DFT results

When SrLa8Co4 in I4/m is calculated with r²SCAN, the C16 is -0.2 GPa. We ran r²SCAN on MnScGe in P4/nmm and found that its C11 is 147 GPa, its C12 is 66.5 GPa, its C13 is 48.2 GPa, its C33 is 175 GPa, its C44 is 65.0 GPa and its C66 is 92.2 GPa. When AuNi2Mn in P4/mmm is calculated with r²SCAN, the C11 is 250 GPa, the C12 is 129 GPa, the C13 is 137 GPa, the C33 is 226 GPa, the C44 is 113 GPa and the C66 is 99.1 GPa. When SrHf7O15 in P-1 is calculated with r²SCAN, the C45 is -2.4 GPa, the C46 is -7.1 GPa and the C56 is -5.3 GPa. We ran r²SCAN on CuTiP2O8 in P21/m and found that its C11 is 93.0 GPa, its C12 is -13.2 GPa, its C13 is 30.2 GPa, its C22 is 153 GPa, its C23 is -21.4 GPa and its C33 is 126 GPa. We ran r²SCAN on ordered Zr2.5Ti0.5Zn2 in P4/mmm and found that its C11 is 140 GPa, its C12 is 90.0 GPa, its C13 is 94.7 GPa, its C33 is 135 GPa, its C44 is 64.3 GPa and its C66 is 58.3 GPa. When MnMg3Cl8 in R-3m is calculated with r²SCAN+U+rVV10, the C11 is 74.5 GPa, the C12 is 20.0 GPa, the C13 is 8.5 GPa, the C33 is 25.2 GPa, the C44 is 6.0 GPa and the C14 is 1.7 GPa. When In3Pd2La2 in C2/m is calculated with r²SCAN, the C46 is -6.8 GPa. We ran r²SCAN on cubic Laves phase Ni2Zr and found that its C11 is 281 GPa, its C12 is 131 GPa and its C44 is 85.9 GPa. When B2S2O9 in C2 is calculated with r²SCAN+rVV10 and r²SCAN, the C46 is -11.9 GPa. When Fe5SiB2 in I4/mcm is calculated with r²SCAN, the C11 is 351 GPa, the C12 is 144 GPa, the C13 is 136 GPa, the C33 is 311 GPa, the C44 is 155 GPa and the C66 is 134 GPa. When BaPtAs2O8 in C2/m is calculated with r²SCAN, the C11 is 89.3 GPa, the C12 is 35.0 GPa, the C13 is 33.6 GPa, the C22 is 188 GPa, the C23 is 69.9 GPa and the C33 is 109 GPa.